Calculated properties

compound  symmetry  functional  result
HgInGaTe4  I-4  PET-OMat-S (machine-learned potential)  cell volume 494.6 Å³; number of atoms in the cell 14
HfZr3Ge2C2  P3m1, #156  r2SCAN  cell volume 131.0 Å³; number of formula units Z 1
SrYScHf2N5  R3m, #160  r2SCAN  cell volume (hexagonal axes) 393.6 Å³; number of formula units Z 3
Ta6CrRu  I4/mmm, #139  r²SCAN+rVV10  cell volume 263.3 Å³; number of atoms in the cell 16
Ba2SbF2  I4/mmm  r²SCAN+rVV10  cell volume (Z = 2) 269.5 Å³
SnSTe  P2_1/m, #11  r²SCAN+rVV10  cell volume (Z = 2) 169.4 Å³
face-centered tetragonal indium  -  WC  cell volume 51.06 Å³; number of atoms in the cell 2
YCoSn4  Cmmm  PBE  cell volume (Z = 4) 560.9 Å³
AgCu2  I4/mmm  PBEsol  cell volume 78.99 Å³; number of formula units Z 2
Zn3GeS4  Pmm2, #25  r2SCAN  cell volume 171.6 Å³; number of formula units Z 1
rhombohedral indium oxide  -  r2SCAN  cell volume (hexagonal axes, Z = 6) 382.5 Å³; volume per atom 12.75 Å³
AcGaO3  R-3c, #167  r²SCANh  cell volume (hexagonal axes) 366.6 Å³; number of formula units Z 6
K4Na3AgO4  I-42m, #121  WC  cell volume 397.3 Å³; number of atoms in the cell 24
In2GaN3  P3m1, #156  PET-MAD-S 1.6 (machine-learned potential)  cell volume (12 atoms) 169.9 Å³
InBiTe2  R3m, #160  r2SCAN  cell volume (hexagonal axes) 426.4 Å³; number of atoms in the cell 12; volume per atom 35.54 Å³
NaGaTe2  Cccm, #66  PET-MAD-S 1.6 (machine-learned potential)  cell volume (16 atoms) 511.6 Å³
Zr3C2N  P-3m1  HSE06  cell volume 75.49 Å³; number of formula units Z 1
palladium sulfide  P4_2/mmc, #131  SCAN  cell volume 74.48 Å³; number of formula units Z 2
InSCl  P2_1/c, #14  r²SCAN+rVV10  cell volume 293.6 Å³; number of atoms in the cell 12; volume per atom 24.47 Å³
Ba2Sr4N3I3  P-3m1  r²SCAN+rVV10  cell volume 336.6 Å³; number of formula units Z 1; volume per atom 28.05 Å³
KPdF3  R-3c, #167  r2SCAN  cell volume (hexagonal axes, 30 atoms) 457.8 Å³; volume per atom 15.26 Å³
SrLa2Cu2O6  I4/mmm  PBE+D3  cell volume (22 atoms) 294.6 Å³; volume per atom 13.39 Å³
ordered Hf0.5Zr0.5MoO4  P2/m, #10  CHGNet 0.3.0+D3(BJ) (machine-learned potential)  cell volume 128.7 Å³; number of atoms in the cell 12; volume per atom 10.72 Å³
rubidium hydrosulfide  P2_1/m, #11  HSE06  cell volume 163.2 Å³; number of atoms in the cell 6; volume per atom 27.20 Å³
MoV3C4  Pmm2, #25  PBEsol  cell volume 91.84 Å³; number of atoms in the cell 8; volume per atom 11.48 Å³
MnRhCl6  C2, #5  rev-vdW-DF2  cell volume (Z = 2) 354.5 Å³
Cs2PdSe8  I4_1/acd, #142  r²SCAN+rVV10  cell volume 2890 Å³; number of atoms in the cell 88; volume per atom 32.84 Å³
Pb4CdS3Se2  R3m  HSE06  cell volume (hexagonal axes) 787.8 Å³; number of formula units Z 3
Fe3SnAl2  P4/mmm  PBEsol  cell volume (6 atoms) 75.11 Å³; volume per atom 12.52 Å³
B2 CaTl  -  r2SCAN  cell volume 57.37 Å³; number of formula units Z 1
Hf2TiO5  P-1, #2  r²SCAN+U  cell volume 587.0 Å³; number of atoms in the cell 48
Sr2Bi  P4/nmm, #129  r2SCAN  cell volume 235.1 Å³; number of atoms in the cell 6